First-principles data

Within r²SCAN, NiAs-type RhBi (P6₃/mmc) is found to have an energy above hull of 0.0 meV/atom, a cohesive energy of 4.05 eV/atom, a states at Fermi level of 0.59 per eV per atom, an unenhanced Sommerfeld coefficient of 2.78 mJ/(mol K²), a density of 12.32 g/cm³ and a formation energy with spin-orbit coupling of -0.117 eV/atom. Measurements on it find a density of 12.65 g/cm³ (pycnometric).
Pd₈Sb₃ (R-3c) was studied in r²SCAN, where its energy above hull equals 0.0 meV/atom, its cohesive energy equals 4.13 eV/atom, its states at Fermi level equals 0.35 per eV per atom, its unenhanced Sommerfeld coefficient equals 9.0 mJ/(mol K²), its density equals 10.98 g/cm³ and its formation energy with spin-orbit coupling equals -0.441 eV/atom.